Simulation summary

r2SCAN meta-GGA predicts that K3NpF8 [I4/mmm] has a magnetisation of 0.11 T. r2SCAN meta-GGA predicts that Ni2Rh3Pt intermetallic [C2/m] has a magnetisation of 0.63 T and a spin polarisation at Fermi level of -22 %. r2SCAN meta-GGA predicts that YbIrSb [Pnma] has a magnetisation of 0.052 T and a spin polarisation at Fermi level of -64 %. r2SCAN meta-GGA predicts that VFe4Sn intermetallic [F-43m] has a magnetisation of 1.21 T and a spin polarisation at Fermi level of 16 %. r2SCAN meta-GGA predicts that Ti4Co intermetallic [I4/m] has a magnetisation of 0.002 T and a spin polarisation at Fermi level of 2 %. r2SCAN meta-GGA predicts that VWFe [P4/nmm] has a magnetisation of 0.46 T and a spin polarisation at Fermi level of 0.0 %. r2SCAN+rVV10 gives UHSeBr [R3m] a magnetisation of 0.26 T. r2SCAN meta-GGA predicts that TaV2Fe3 intermetallic [P4/mmm] has a magnetisation of 0.44 T and a spin polarisation at Fermi level of 23 %. r2SCAN meta-GGA gives Y12ScIn3 intermetallic [P4/mmm] a magnetisation of 0.15 T and a spin polarisation at Fermi level of 29 %. r2SCAN meta-GGA predicts that CoNi intermetallic [P4/nmm] has a magnetisation of 1.40 T and a spin polarisation at Fermi level of -67 %. Experiment gives CoNi (Fm-3m) a saturation moment per atom of 1.2 μB (extrapolated to 0 K and infinite field, magnetic induction). r2SCAN meta-GGA gives Pd7Au2 intermetallic [P-31m] a magnetisation of 0.16 T and a spin polarisation at Fermi level of -54 %. r2SCAN meta-GGA gives potassium lithium ruthenium oxide (KLiRu2O8) [C2/m] a magnetisation of 0.12 T and a spin polarisation at Fermi level of 100 %. r2SCAN+rVV10 gives Ta3Te2S4 [P3m1] a magnetisation of 0.026 T and a spin polarisation at Fermi level of -55 %. r2SCAN meta-GGA predicts that NiIr3 [Cmmm] has a magnetisation of 0.46 T and a spin polarisation at Fermi level of -24 %. r2SCAN meta-GGA predicts that Sc4PdGa intermetallic [Cm] has a magnetisation of 0.15 T and a spin polarisation at Fermi level of 35 %. r2SCAN+U predicts that rubidium barium neptunium oxide (Rb3Ba2NpO6) [C2/m] has a magnetisation of 0.095 T.